Computed values

Within r2SCAN+rVV10, orthorhombic Sr₂BiGaSe₅ [#36] is found to have an avg. on-site spring constant k of Sr of 63 N/m, an avg. on-site spring constant k of Bi of 106 N/m, an avg. on-site spring constant k of Ga of 144 N/m and an avg. on-site spring constant k of Se of 90 N/m.

YCuSi [P63/mmc] was studied in r2SCAN meta-GGA, where its avg. on-site spring constant k of Y equals 101 N/m, its avg. on-site spring constant k of Cu equals 105 N/m and its avg. on-site spring constant k of Si equals 134 N/m.

Within r2SCAN+U, rhombohedral CoSi(BO₃)₂ [#148] is found to have an avg. on-site spring constant k of Co of 163 N/m, an avg. on-site spring constant k of Si of 466 N/m, an avg. on-site spring constant k of B of 637 N/m and an avg. on-site spring constant k of O of 400 N/m.

triclinic Li₆CuB₄O₁₀ [#2] was studied in r2SCAN meta-GGA, where its avg. on-site spring constant k of Li equals 78 N/m, its avg. on-site spring constant k of Cu equals 235 N/m, its avg. on-site spring constant k of B equals 643 N/m and its avg. on-site spring constant k of O equals 361 N/m.

orthorhombic ordered ZrSe₀.₅S₁.₅ [#31] was studied in r2SCAN+rVV10, where its avg. on-site spring constant k of Zr equals 167 N/m, its avg. on-site spring constant k of Se equals 118 N/m and its avg. on-site spring constant k of S equals 125 N/m.

CuAlCr4Se8 [F-43m] was studied in r2SCAN meta-GGA, where its avg. on-site spring constant k of Cu equals 65 N/m, its avg. on-site spring constant k of Al equals 150 N/m, its avg. on-site spring constant k of Cr equals 171 N/m and its avg. on-site spring constant k of Se equals 139 N/m.

Ra2MgMoO6 [Fm-3m] was studied in r2SCAN meta-GGA, where its avg. on-site spring constant k of Ra equals 132 N/m, its avg. on-site spring constant k of Mg equals 106 N/m, its avg. on-site spring constant k of Mo equals 547 N/m and its avg. on-site spring constant k of O equals 171 N/m.

monoclinic MgSi₁₆O₃₂ [#10] was studied in r2SCAN meta-GGA, where its avg. on-site spring constant k of Mg equals 9 N/m, its avg. on-site spring constant k of Si equals 792 N/m and its avg. on-site spring constant k of O equals 419 N/m.

Within r2SCAN meta-GGA, B1 ZnO is found to have an avg. on-site spring constant k of Zn of 135 N/m and an avg. on-site spring constant k of O of 136 N/m.

tetragonal La₂InGe₂ [#127] was studied in r2SCAN meta-GGA, where its avg. on-site spring constant k of La equals 91 N/m, its avg. on-site spring constant k of In equals 44 N/m and its avg. on-site spring constant k of Ge equals 83 N/m.

trigonal YFeTeO₆ [#163] was studied in r2SCAN+U, where its avg. on-site spring constant k of Y equals 177 N/m, its avg. on-site spring constant k of Fe equals 271 N/m, its avg. on-site spring constant k of Te equals 754 N/m and its avg. on-site spring constant k of O equals 226 N/m.

Within r2SCAN+U, orthorhombic NiCr₂O₄ [#46] is found to have an avg. on-site spring constant k of Ni of 188 N/m, an avg. on-site spring constant k of Cr of 379 N/m and an avg. on-site spring constant k of O of 240 N/m.

Within r2SCAN+U, triclinic Mg₂ScMoO₆ [#1] is found to have an avg. on-site spring constant k of Mg of 165 N/m, an avg. on-site spring constant k of Sc of 260 N/m, an avg. on-site spring constant k of Mo of 524 N/m and an avg. on-site spring constant k of O of 206 N/m.

Within r2SCAN+rVV10, RbFe2Se3 [Cmcm] is found to have an avg. on-site spring constant k of Rb of 21 N/m, an avg. on-site spring constant k of Fe of 166 N/m and an avg. on-site spring constant k of Se of 118 N/m.

trigonal CaGaIrO₆ [#163] was studied in r2SCAN meta-GGA, where its avg. on-site spring constant k of Ca equals 94 N/m, its avg. on-site spring constant k of Ga equals 226 N/m, its avg. on-site spring constant k of Ir equals 754 N/m and its avg. on-site spring constant k of O equals 206 N/m.